compound  space group  case  theory  remark  result
double perovskite Ca2ScSbO6  -  V_O defect, site 4e at 0.36 0.21 0.05  HSE06  further charges may be stable  E(0/+2) - E_VBM 2.91 eV; E_CBM - E(0/+2) 2.87 eV
CaIn2S4  Cccm  S vacancy, site 8k at 0.25 0.25 0.18  HSE06  further charges may be stable  E(0/+2) - E_VBM 1.40 eV; E_CBM - E(0/+2) 1.71 eV; E(-2/0) - E_VBM 2.53 eV; E_CBM - E(-2/0) 0.58 eV
AcBi3S6  #11  H_i defect  r2SCAN+rVV10 with HSE06 band edges  -  E(-1/+1) - E_VBM 1.58 eV; E_CBM - E(-1/+1) 0.46 eV
Na2PdO2  Immm  N on O's site  HSE06  -  E(-1/0) - E_VBM 2.06 eV; E_CBM - E(-1/0) 1.05 eV
beta-Ga2O3  #12  In_Ga–Li_Ga pair  HSE06  -  E(-1/0) - E_VBM 1.37 eV; E_CBM - E(-1/0) 2.81 eV; E(-2/-1) - E_VBM 1.68 eV; E_CBM - E(-2/-1) 2.51 eV
Bi25GaO39  P1  interstitial H  r2SCAN with HSE06 band edges  -  E(-1/+1) - E_VBM 2.68 eV; E_CBM - E(-1/+1) 0.74 eV
orthorhombic CaZrO3  -  H_i defect  r2SCAN with HSE06 band edges  -  E(-1/+1) - E_VBM 4.22 eV; E_CBM - E(-1/+1) 1.42 eV
Bi3Ga5O12  Ia-3d  Bi on Ga's site, site 16a at 0 0 0  HSE06  further charges may be stable  E(0/+2) - E_VBM 1.45 eV; E_CBM - E(0/+2) 2.96 eV
ZnBe3Te4  #215  Li_Be defect  HSE06  -  E(-1/0) - E_VBM 0.12 eV; E_CBM - E(-1/0) 2.59 eV
GeSeS  P21/c  Ge vacancy  r2SCAN+rVV10 with HSE06 band edges  further charges may be stable  E(0/+2) - E_VBM 0.98 eV; E_CBM - E(0/+2) 1.63 eV; E(-1/0) - E_VBM 1.64 eV; E_CBM - E(-1/0) 0.98 eV; E(-2/-1) - E_VBM 1.80 eV; E_CBM - E(-2/-1) 0.81 eV
YMo2SbO9  C2/c  Sb on Y's site, site 4e at 0 0.67 0.25  HSE06  -  E(-1/0) - E_VBM 3.76 eV; E_CBM - E(-1/0) 0.46 eV
monoclinic Rb2AgAs3Se6  P21/c, No. 14  praseodymium incorporated on the silver sublattice  r2SCAN+rVV10 with HSE06 band edges  further charges may be stable; 4f levels left out  E(0/+2) - E_VBM 0.63 eV; E_CBM - E(0/+2) 1.51 eV
chalcopyrite BeSnP2  -  P_i defect  HSE06  -  E(-1/+1) - E_VBM 1.24 eV; E_CBM - E(-1/+1) 0.40 eV
Se2S  #5  N_S defect  HSE06  -  E(0/+1) - E_VBM 0.21 eV; E_CBM - E(0/+1) 1.84 eV; E(-1/0) - E_VBM 0.95 eV; E_CBM - E(-1/0) 1.10 eV
AgCd2InSe4  #121  Y_Cd defect  r2SCAN+rVV10 with HSE06 band edges  -  E(0/+1) - E_VBM 1.18 eV; E_CBM - E(0/+1) 0.01 eV
4H-AlN  #186  Si_N defect, site 2a at 0 0 0.31  HSE06  further charges may be stable  E(+2/+3) - E_VBM 1.36 eV; E_CBM - E(+2/+3) 3.95 eV; E(+1/+2) - E_VBM 1.88 eV; E_CBM - E(+1/+2) 3.42 eV; E(0/+1) - E_VBM 2.03 eV; E_CBM - E(0/+1) 3.27 eV